Calculated properties

- PtBe3Al2 (R3m): r²SCAN unit cell volume (hexagonal axes) 204.7 Å³, number of atoms in the cell 18, volume per atom 11.37 Å³
- Li₂Na₃O₅Sb (C2/m): r²SCAN volume of the conventional unit cell (Z = 2) 258.7 Å³
- KBaCeTaO6 (F-43m): r2SCAN+rVV10 unit cell volume 602.0 Å³, number of atoms in the cell 40
- Bi₂HfMgO₆ (R3): TPSSh unit cell volume (hexagonal axes, Z = 3) 401.8 Å³
- AlCuHg₂S₄ (I4̄): GGA-PBEsol volume of the unit cell (16 atoms) 341.4 Å³, volume per atom 21.34 Å³
- C₂Hf₄InZn (P6̄m2): GGA-PBEsol cell volume 132.8 Å³, number of atoms in the cell 8
- AsFNNa (R3m): SevenNet-0+D3(BJ) (machine-learned potential) unit-cell volume (hexagonal axes, Z = 3) 154.3 Å³
- GeO₇Sc₂Sn (Cm): MACE-MPA-0 (machine-learned potential) cell volume V (22 atoms) 303.8 Å³